Simulation summary

InCuCo₂ (No. 123) by PBEsol+DMFT → Sommerfeld coefficient γ 71.04 mJ/(mol K²)
Al₆Ag₂NiMo (No. 38), uniaxially strained by -2% along [100] by PBEsol+DMFT → Sommerfeld coefficient γ 7.34 mJ/(mol K²)
Ta4FeRh (P4/mcc) by PBEsol+DMFT → Sommerfeld coefficient γ 14.940 mJ/(mol K²)
Mo₆HfP₄ (No. 187) by PBEsol+DMFT → Sommerfeld coefficient γ 18.36 mJ/(mol K²)
Ni₈Pd (No. 139) by PBEsol+DMFT → Sommerfeld coefficient γ 218.97 mJ/(mol K²)
GaRu₃ (No. 225) by PBEsol+DMFT → Sommerfeld coefficient γ 27.892 mJ/(mol K²)
PdIr (No. 70) by PBEsol+DMFT → Sommerfeld coefficient γ 5.116 mJ/(mol K²)
Pt₅PdTa₄ (No. 38) by PBEsol+DMFT → Sommerfeld coefficient γ 13.53 mJ/(mol K²)
Sn₂Al₃RhLa₃ (No. 189), (101̄0) surface plane, slab thickness = 6.4 Å by PBEsol+DMFT → Sommerfeld coefficient γ 15.075 mJ/(mol K²)
Au₃RhTa₄ (No. 139) by PBEsol+DMFT → Sommerfeld coefficient γ 10.424 mJ/(mol K²)
TiTa₂Si₃C₆ (No. 156), +3.6% shear deformation between [0001] and [112̄0] by PBEsol+DMFT → Sommerfeld coefficient γ 13.94 mJ/(mol K²)
NbMo2Se6 (Cm) by PBEsol+DMFT → Sommerfeld coefficient γ 10.494 mJ/(mol K²)
Ni₂MgP₂ (No. 139), (100) surface plane, slab thickness = 7.6 Å by PBEsol+DMFT → Sommerfeld coefficient γ 7.595 mJ/(mol K²)
Ta3TiC2Ge2 (P3m1) by PBEsol+DMFT → Sommerfeld coefficient γ 9.784 mJ/(mol K²)
CoTe₅ (No. 10), at a pressure of 3 GPa by PBEsol+DMFT → Sommerfeld coefficient γ 10.122 mJ/(mol K²)
Pt2Ni (P-3m1) by PBEsol+DMFT → Sommerfeld coefficient γ 19.086 mJ/(mol K²)
RuLaBN (No. 129) by PBEsol+DMFT → Sommerfeld coefficient γ 5.088 mJ/(mol K²)
Al₂Ni₂CoTi (No. 65), (010) surface plane, slab thickness = 12.4 Å by PBEsol+DMFT → Sommerfeld coefficient γ 9.006 mJ/(mol K²)
Ni₂Sc₂Ge (No. 71), (010) plane strained biaxially by +2% by PBEsol+DMFT → Sommerfeld coefficient γ 8.975 mJ/(mol K²)
Nb2CN (I41/amd) by PBEsol+DMFT → Sommerfeld coefficient γ 4.432 mJ/(mol K²)
divanadium nitride (V₂N) (No. 136) by PBEsol+DMFT → Sommerfeld coefficient γ 9.177 mJ/(mol K²)
V₂WNbGe₂ (No. 99) by PBEsol+DMFT → Sommerfeld coefficient γ 14.034 mJ/(mol K²)
MoZrTi₂S₈ (No. 10) by PBEsol+DMFT → Sommerfeld coefficient γ 20.69 mJ/(mol K²)
CuSrSe₂ (No. 63), (001) plane strained biaxially by -2.4% by PBEsol+DMFT → Sommerfeld coefficient γ 1.128 mJ/(mol K²)
Co2Ni2Cu3 (R-3m) by PBEsol+DMFT → Sommerfeld coefficient γ 106.68 mJ/(mol K²)
NiCo₂Ta (No. 166) by PBEsol+DMFT → Sommerfeld coefficient γ 12.880 mJ/(mol K²)
Ni₇Mo (No. 225), (001) plane strained biaxially by -1.5% by PBEsol+DMFT → Sommerfeld coefficient γ 29.280 mJ/(mol K²)
TaNb₂HfC₄ (No. 25) by PBEsol+DMFT → Sommerfeld coefficient γ 7.120 mJ/(mol K²)
CrTa₃ (No. 223) by PBEsol+DMFT → Sommerfeld coefficient γ 28.344 mJ/(mol K²)
CrHf₄C₂N₃ (No. 107), in the unit cell of Ti₄CrC₂N₃ by PBEsol+DMFT → Sommerfeld coefficient γ 15.26 mJ/(mol K²)
AlAgCo₂ (No. 187), (112̄0) surface plane, slab thickness = 6.7 Å by PBEsol+DMFT → Sommerfeld coefficient γ 57.92 mJ/(mol K²)
lithium rhodate(IV) (Li₂RhO₃) (No. 71), in the unit cell of Li₂TaO₃ by PBEsol+DMFT → Sommerfeld coefficient γ 23.934 mJ/(mol K²)